Computed values

At the r2SCAN+rVV10 level, RbKMoSe4 (space group P21/m) shows an E_hull of 4 meV/atom, a crystal binding energy relative to isolated atoms of 3.62 eV/atom and a density of 4.03 g/cm³.
At the r2SCAN+rVV10 level, Ca4As3 (space group Pbam, #55) shows an E_hull of 0.0 meV/atom, a crystal binding energy relative to isolated atoms of 3.96 eV/atom and a density of 3.58 g/cm³.
According to r2SCAN, Li2(BF4)F (space group I41/amd) has an E_hull of 29 meV/atom, a crystal binding energy relative to isolated atoms of 4.86 eV/atom and a density of 2.51 g/cm³.
According to r2SCAN, Sn2Ge2O7 (space group P-1, #2) has an E_hull of 88 meV/atom, a crystal binding energy relative to isolated atoms of 4.78 eV/atom, a density of 5.48 g/cm³ and a ΔHf (incl. SOC) of -1.670 eV/atom.
At the r2SCAN level, Ba2PbB6O12 (space group R-3, #148) shows an E_hull of 10 meV/atom, a crystal binding energy relative to isolated atoms of 6.40 eV/atom, a density of 4.36 g/cm³ and a ΔHf (incl. SOC) of -2.667 eV/atom.
At the r2SCAN+rVV10 level, Cs2BaPb2S4 (space group C2/m, #12) shows an E_hull of 8 meV/atom, a crystal binding energy relative to isolated atoms of 3.77 eV/atom, a density of 5.09 g/cm³ and a ΔHf (incl. SOC) of -1.259 eV/atom.
According to r2SCAN+rVV10, K2AtCl (space group R-3m) has an E_hull of 26 meV/atom, a density of 3.57 g/cm³ and a ΔHf (incl. SOC) of -1.804 eV/atom.
At the r2SCAN+rVV10 level, RbIn2NpI6 (space group R3, #146) shows an E_hull of 70 meV/atom, a crystal binding energy relative to isolated atoms of 3.04 eV/atom, a density of 4.65 g/cm³ and a ΔHf (incl. SOC) of -1.021 eV/atom.
At the r2SCAN+rVV10 level, SnGe2Se3 (space group P21/m) shows an E_hull of 43 meV/atom, a crystal binding energy relative to isolated atoms of 3.56 eV/atom, a density of 5.47 g/cm³ and a ΔHf (incl. SOC) of -0.274 eV/atom.
At the r2SCAN+rVV10 level, TlCl2 (space group I41/a, #88) shows an E_hull of 12 meV/atom, a crystal binding energy relative to isolated atoms of 2.70 eV/atom, a density of 4.99 g/cm³ and a ΔHf (incl. SOC) of -1.000 eV/atom. In experiments on it, the density is 4.64 g/cm³ (scheelite type).
According to r2SCAN+U+rVV10, RbPbVBr6 (space group C2, #5) has an E_hull of 65 meV/atom, a density of 4.21 g/cm³ and a ΔHf (incl. SOC) of -1.189 eV/atom.
According to r2SCAN, Cs3DyF6 (space group C2/m, #12) (remark: 4f levels left out) has an E_hull of 0.0 meV/atom and a density of 4.72 g/cm³.
At the r2SCAN+rVV10 level, CsNaHgS2 (space group Cmme, #67) shows an E_hull of 0.0 meV/atom, a crystal binding energy relative to isolated atoms of 2.77 eV/atom, a density of 4.73 g/cm³ and a ΔHf (incl. SOC) of -1.021 eV/atom.
At the r2SCAN+rVV10 level, C6H13NO4 (space group P2/c, #13) shows an E_hull of 110 meV/atom, a crystal binding energy relative to isolated atoms of 4.38 eV/atom and a density of 1.26 g/cm³.
According to r2SCAN, Ba3In2(PO4)4 (space group P21/c) has an E_hull of 0.0 meV/atom, a crystal binding energy relative to isolated atoms of 5.54 eV/atom and a density of 4.79 g/cm³.
At the r2SCAN+U level, K4Mn3F12 (space group I41/amd, #141) shows an E_hull of 0.0 meV/atom and a density of 3.20 g/cm³.